First-principles data

| compound | space group | method | magnetic moment [μB per formula unit] |
|---|---|---|---|
| monoclinic Cs1 In1 O6 Pb2 | C2/m, monoclinic | r2SCAN | 0.00 |
| monoclinic As2 Hg1 O8 Zr1 | C2/m, monoclinic | r2SCAN | 0.00 |
| antiperovskite Fe₃AgN | - | r2SCAN | 8.09 |
| orthorhombic Ag2 Cr1 O4 Ti1 | Imma, orthorhombic | r2SCAN | 0.00 |